MnFeRuSi (F-43m); r²SCAN+rVV10; volume of the conventional unit cell (Z = 4) 189.8 Å³; volume per atom 11.86 Å³